First-principles data

crystal & symmetry & case & functional & result \\
\hline
Ag2SnAsTe4 & P2/m, #10 & - & r2SCAN+rVV10 & single-crystal elastic constant C44 33.4 GPa; single-crystal elastic constant C55 33.0 GPa; single-crystal elastic constant C66 29.7 GPa; single-crystal elastic constant C15 -12.7 GPa; single-crystal elastic constant C25 12.1 GPa; single-crystal elastic constant C35 0.2 GPa \\
Ag7Se & Fm-3m, #225 & - & r2SCAN meta-GGA & real relative permittivity (n² − k²) at 633 nm -19; imaginary part of the relative permittivity at 633 nm 15 \\
rhombohedral BiI3 & R-3, #148 & - & HSE06 + SOC & thermoelectric power of the undoped crystal parallel to the a axis at 900 K -577 μV K⁻¹; intrinsic Seebeck coefficient along the c axis at 900 K -302 μV K⁻¹ \\
Rb2KAs2 & C2/c, #15 & - & r2SCAN+rVV10 & net magnetization 0.20 Bohr magnetons per atom \\
BaScNi4P4 & P4/mmm, #123 & - & r2SCAN meta-GGA & single-crystal elastic constant C11 202 GPa; single-crystal elastic constant C12 38.6 GPa; single-crystal elastic constant C13 86.2 GPa; single-crystal elastic constant C33 152 GPa; single-crystal elastic constant C44 61.9 GPa; single-crystal elastic constant C66 38.7 GPa \\
SrFe2(SO3)4 & P2/m, #10 & at T = 600 K & r2SCAN+U & lattice thermal conductivity κ_L of an individual 100 nm crystallite along the a axis 1.3 W/mK; phonon thermal conductivity in the b direction inside one 100 nm grain 2.2 W/mK; lattice contribution to the thermal conductivity along c within one grain of size 100 nm 1.2 W/mK \\
Cd2Hf5N4 & P63/mmc, #194 & - & r2SCAN meta-GGA & calculated band gap E_g 0.00 eV \\
Y6AsS5 & C2/m & - & r2SCAN meta-GGA & absorption cross section per unit volume of a small sphere in water from 400 to 700 nm 48 μm²/μm³; absorption cross section per unit volume of a small sphere in water from 700 to 1350 nm 3.8 μm²/μm³ \\